Calculated properties

## hexagonal VCo3 (P6_3/mmc)
rVV10 results
formation energy from the elements: -0.2 eV per atom

## rhombohedral CsInAl2Br8 (R-3)
r2SCAN+rVV10 results
EFG V_zz (Cs): -3.27 ×10²¹ V/m²
asymmetry parameter η of the Cs EFG tensor: 0.00
magnitude of e²qQ/h at the Cs site: 0.271 MHz
highest NQR transition frequency for Cs: 0.058 MHz
EFG V_zz (In): -0.012 ×10²¹ V/m²
asymmetry parameter η of the In EFG tensor: 0.00